{"formula": "RbLuSiS4", "sg": "Pnma", "xc": "r2SCAN+rVV10", "energy above the ground-state hull [meV atom⁻¹]": 12, "cohesive energy of the solid [eV per atom]": 4.83, "density [g/cm3]": 4.02}